Calculated properties

CaMnFeSi2 (I-4m2) by DFT (r2SCAN) => elastic tensor component C11 141 GPa, elastic tensor component C12 54.1 GPa, elastic tensor component C13 50.7 GPa, elastic tensor component C33 174 GPa, elastic tensor component C44 74.8 GPa, elastic tensor component C66 73.3 GPa